Computed values

Pd5Ge3 [C2/c]
functional: r²SCAN
unit cell volume: 495.4 Å³
number of formula units Z: 4
volume per atom: 15.48 Å³

L12 AlFe$_3$
functional: PBEsol
unit cell volume: 46.67 Å³
number of formula units Z: 1

cesium silver bromide (CsAgBr$_2$) [P4/nmm]
functional: PBEsol
unit cell volume (Z = 2): 273.4 Å³

Ne [P6$_3$/mmc]
functional: r2SCAN+D3(BJ)
remark: doubtful
unit cell volume (2 atoms): 31.83 Å³